Calculated properties

r²SCAN+rVV10 gives ZnGaSbTe (space group R3m) a unit cell volume (hexagonal axes) of 340.0 Å³ and a number of formula units Z of 3.

r²SCAN+rVV10 predicts that NaSn (space group P4/mmm) has a unit-cell volume of 50.34 Å³ and a number of formula units Z of 1.